BaMnBiF (barium manganese bismuth fluoride) in #129 by r2SCAN+rVV10 => n(Bi 6p) per atom summed over filled states 4.5, occupied Bi 6p band centre relative to the VBM -1.98 eV, n(F 2p) per atom summed over filled states 5.7, occupied F 2p band centre relative to the VBM -5.97 eV
Nb-Ni-Sn compound NbNiSn in #216 by r²SCAN => n(Nb 4d) per atom summed over filled states 4.3, barycentre of the filled part of the Nb 4d band referenced to the Fermi energy -3.09 eV, n(Ni 3d) per atom summed over filled states 8.8, barycentre of the filled part of the Ni 3d band referenced to the Fermi energy -3.23 eV, n(Sn 5s) per atom summed over filled states 1.3, barycentre of the filled part of the Sn 5s band referenced to the Fermi energy -8.99 eV
Ta-Ni-Ru-Ir compound TaNiRuIr in #47 by r²SCAN => n(Ta 5d) per atom summed over filled states 3.9, barycentre of the filled part of the Ta 5d band referenced to the Fermi energy -3.56 eV, n(Ni 3d) per atom summed over filled states 8.7, barycentre of the filled part of the Ni 3d band referenced to the Fermi energy -2.25 eV, n(Ru 4d) per atom summed over filled states 7.3, barycentre of the filled part of the Ru 4d band referenced to the Fermi energy -2.90 eV
Ni2Cu3Ga8 in Cmmm by r²SCAN => n(Ga 4p) per atom summed over filled states 2.2, barycentre of the filled part of the Ga 4p band referenced to the Fermi energy -4.11 eV
Sc-Mg-Pd compound Sc₄Mg₃Pd in #123 by r²SCAN => n(Sc 3d) per atom summed over filled states 2.0, barycentre of the filled part of the Sc 3d band referenced to the Fermi energy -1.17 eV, n(Pd 4d) per atom summed over filled states 9.3, barycentre of the filled part of the Pd 4d band referenced to the Fermi energy -3.58 eV
SrGa₂Ge₂O₈ in #14 by r²SCAN => n(Ga 4s) per atom summed over filled states 0.5, occupied Ga 4s band centre relative to the VBM -5.44 eV, n(Ga 4p) per atom summed over filled states 0.8, occupied Ga 4p band centre relative to the VBM -3.01 eV, n(Ge 4s) per atom summed over filled states 0.5, occupied Ge 4s band centre relative to the VBM -6.62 eV
SmPt2Ge2 in P4/nmm by r²SCAN => n(Ge 4p) per atom summed over filled states 2.9, barycentre of the filled part of the Ge 4p band referenced to the Fermi energy -4.09 eV
Ba-In-Bi compound Ba₃InBi in #12 by r2SCAN+rVV10 => n(Ba 5p) per atom summed over filled states 6.0, barycentre of the filled part of the Ba 5p band referenced to the Fermi energy -14.26 eV, n(In 5s) per atom summed over filled states 1.5, barycentre of the filled part of the In 5s band referenced to the Fermi energy -4.82 eV, n(In 5p) per atom summed over filled states 3.1, barycentre of the filled part of the In 5p band referenced to the Fermi energy -0.81 eV
R-niobium pentoxide in #12 by r²SCAN => n(Nb 4d) per atom summed over filled states 2.5, occupied Nb 4d band centre relative to the VBM -3.73 eV, n(O 2p) per atom summed over filled states 4.8, occupied O 2p band centre relative to the VBM -2.50 eV
ZrCoRuSi2 in I-4m2 by r²SCAN => n(Si 3p) per atom summed over filled states 2.9, barycentre of the filled part of the Si 3p band referenced to the Fermi energy -4.04 eV
AuCrSe₂ (gold chromium selenide) in #166 by r²SCAN => n(Au 5d) per atom summed over filled states 9.6, occupied Au 5d band centre relative to the VBM -3.28 eV, n(Cr 3d) per atom summed over filled states 4.7, occupied Cr 3d band centre relative to the VBM -2.52 eV, n(Se 4p) per atom summed over filled states 4.6, occupied Se 4p band centre relative to the VBM -3.46 eV
CaSnSe₂F in #129 by r2SCAN+rVV10 => n(F 2p) per atom summed over filled states 5.8, barycentre of the filled part of the F 2p band referenced to the Fermi energy -5.68 eV
ordered HfTa₀.₅Nb₂.₅ in #139 by r²SCAN => n(Hf 5d) per atom summed over filled states 2.9, barycentre of the filled part of the Hf 5d band referenced to the Fermi energy -1.51 eV, n(Ta 5d) per atom summed over filled states 4.0, barycentre of the filled part of the Ta 5d band referenced to the Fermi energy -1.73 eV, n(Nb 4d) per atom summed over filled states 4.3, barycentre of the filled part of the Nb 4d band referenced to the Fermi energy -1.65 eV
Zr₄V₂In₃C₃ (zirconium vanadium indium carbide) in #15 by r²SCAN => n(Zr 4d) per atom summed over filled states 3.0, barycentre of the filled part of the Zr 4d band referenced to the Fermi energy -2.75 eV, n(V 3d) per atom summed over filled states 3.8, barycentre of the filled part of the V 3d band referenced to the Fermi energy -2.19 eV, n(In 5s) per atom summed over filled states 1.2, barycentre of the filled part of the In 5s band referenced to the Fermi energy -5.65 eV
Y-Ni-Ga compound YNiGa in #189 by r²SCAN => n(Y 4d) per atom summed over filled states 2.2, barycentre of the filled part of the Y 4d band referenced to the Fermi energy -2.30 eV, n(Ni 3d) per atom summed over filled states 8.9, barycentre of the filled part of the Ni 3d band referenced to the Fermi energy -1.85 eV, n(Ga 4s) per atom summed over filled states 1.2, barycentre of the filled part of the Ga 4s band referenced to the Fermi energy -6.55 eV
YbTaH7 in P21/m by r²SCAN => n(Yb 5d) per atom summed over filled states 1.5, barycentre of the filled part of the Yb 5d band referenced to the Fermi energy -5.27 eV, n(Yb 4f) per atom summed over filled states 13.8, n(Ta 5d) per atom summed over filled states 3.9, barycentre of the filled part of the Ta 5d band referenced to the Fermi energy -4.81 eV
Ca-Au-In compound Ca₂Au₇In in #115 by r²SCAN => n(Au 5d) per atom summed over filled states 9.8, barycentre of the filled part of the Au 5d band referenced to the Fermi energy -4.53 eV, n(In 5s) per atom summed over filled states 1.4, barycentre of the filled part of the In 5s band referenced to the Fermi energy -5.62 eV, n(In 5p) per atom summed over filled states 2.4, barycentre of the filled part of the In 5p band referenced to the Fermi energy -3.57 eV
La-Rh-Au compound La₆Rh₃Au in #11 by r²SCAN => n(La 5d) per atom summed over filled states 2.1, barycentre of the filled part of the La 5d band referenced to the Fermi energy -1.93 eV, n(La 4f) per atom summed over filled states 0.2, barycentre of the filled part of the La 4f band referenced to the Fermi energy -2.17 eV, n(Rh 4d) per atom summed over filled states 8.3, barycentre of the filled part of the Rh 4d band referenced to the Fermi energy -2.74 eV
V-Ni-Pt compound V₂Ni₆Pt in #12 by r²SCAN => n(V 3d) per atom summed over filled states 3.9, barycentre of the filled part of the V 3d band referenced to the Fermi energy -2.47 eV, n(Ni 3d) per atom summed over filled states 8.8, barycentre of the filled part of the Ni 3d band referenced to the Fermi energy -2.04 eV, n(Pt 5d) per atom summed over filled states 8.9, barycentre of the filled part of the Pt 5d band referenced to the Fermi energy -4.44 eV
CsAgHgCl₄ (cesium silver mercury chloride) in #11 by r2SCAN+rVV10 => n(Cs 5p) per atom summed over filled states 6.0, occupied Cs 5p band centre relative to the VBM -7.12 eV, n(Ag 4d) per atom summed over filled states 9.9, occupied Ag 4d band centre relative to the VBM -1.92 eV, n(Hg 5d) per atom summed over filled states 10, occupied Hg 5d band centre relative to the VBM -6.22 eV
C₈H₁₆N₂NiS₂ in #15 by r2SCAN+rVV10 => n(N 2p) per atom summed over filled states 3.1, occupied N 2p band centre relative to the VBM -6.38 eV, n(H 1s) per atom summed over filled states 0.7, occupied H 1s band centre relative to the VBM -6.50 eV, n(Ni 3d) per atom summed over filled states 8.7, occupied Ni 3d band centre relative to the VBM -1.18 eV
Mg-Ga-Sn compound Mg₈Ga₃Sn₃ in #2 by r²SCAN => n(Sn 5p) per atom summed over filled states 3.6, barycentre of the filled part of the Sn 5p band referenced to the Fermi energy -3.05 eV
ScHf₂NbC₄ (scandium hafnium niobium carbide) in #10 by r²SCAN => n(Sc 3d) per atom summed over filled states 1.8, n(Hf 5d) per atom summed over filled states 2.8, n(Nb 4d) per atom summed over filled states 3.7, n(C 2p) per atom summed over filled states 3.3, barycentre of the filled part of the C 2p band referenced to the Fermi energy -2.79 eV
V₁₂Ge₃Sb in #47 by r²SCAN => n(V 3d) per atom summed over filled states 4.0, barycentre of the filled part of the V 3d band referenced to the Fermi energy -1.45 eV, n(Ge 4s) per atom summed over filled states 1.3, barycentre of the filled part of the Ge 4s band referenced to the Fermi energy -9.55 eV, n(Ge 4p) per atom summed over filled states 3.3, barycentre of the filled part of the Ge 4p band referenced to the Fermi energy -3.54 eV
Hg2Te2O7 in C2/c by r²SCAN => n(O 2p) per atom summed over filled states 5.1, occupied O 2p band centre relative to the VBM -2.79 eV
Mn2Ni9Zn in P4/mmm by r²SCAN => n(Mn 3d) per atom summed over filled states 5.7, barycentre of the filled part of the Mn 3d band referenced to the Fermi energy -2.56 eV, n(Ni 3d) per atom summed over filled states 8.8, barycentre of the filled part of the Ni 3d band referenced to the Fermi energy -2.03 eV, n(Zn 3d) per atom summed over filled states 10, barycentre of the filled part of the Zn 3d band referenced to the Fermi energy -7.27 eV
gallium oxide in #160 by r²SCAN => n(Ga 4s) per atom summed over filled states 0.5, occupied Ga 4s band centre relative to the VBM -5.59 eV, n(Ga 4p) per atom summed over filled states 0.7, occupied Ga 4p band centre relative to the VBM -3.43 eV, n(O 2p) per atom summed over filled states 4.9, occupied O 2p band centre relative to the VBM -2.45 eV
CsCl2 in I4/mmm by r2SCAN+rVV10 => n(Cs 5p) per atom summed over filled states 6.0, occupied Cs 5p band centre relative to the VBM -6.17 eV, n(Cl 3p) per atom summed over filled states 5.4, occupied Cl 3p band centre relative to the VBM -1.43 eV
Sc₂CoAgC (scandium cobalt silver carbide) in #123 by r²SCAN => n(Sc 3d) per atom summed over filled states 1.8, barycentre of the filled part of the Sc 3d band referenced to the Fermi energy -2.31 eV, n(Co 3d) per atom summed over filled states 7.7, barycentre of the filled part of the Co 3d band referenced to the Fermi energy -2.35 eV, n(Ag 4d) per atom summed over filled states 9.7, barycentre of the filled part of the Ag 4d band referenced to the Fermi energy -5.32 eV
CsCdPuTe₃ (cesium cadmium plutonium telluride) in #63 by r2SCAN+rVV10 => n(Cs 5p) per atom summed over filled states 6.0, occupied Cs 5p band centre relative to the VBM -8.88 eV, n(Cd 4d) per atom summed over filled states 10, occupied Cd 4d band centre relative to the VBM -8.92 eV, n(Pu 6d) per atom summed over filled states 2.2, n(Pu 5f) per atom summed over filled states 5.4
Ti3Si in Pm-3m by r²SCAN => n(Ti 3d) per atom summed over filled states 3.0, barycentre of the filled part of the Ti 3d band referenced to the Fermi energy -1.49 eV, n(Si 3p) per atom summed over filled states 3.3, barycentre of the filled part of the Si 3p band referenced to the Fermi energy -3.36 eV
GdMn₃V₄O₁₂ (gadolinium manganese vanadium oxide) in #148 by r2SCAN+U => n(Gd 5d) per atom summed over filled states 1.2, occupied Gd 5d band centre relative to the VBM -4.89 eV, n(Gd 4f) per atom summed over filled states 7.1, occupied Gd 4f band centre relative to the VBM -5.19 eV, n(Mn 3d) per atom summed over filled states 5.0, occupied Mn 3d band centre relative to the VBM -4.78 eV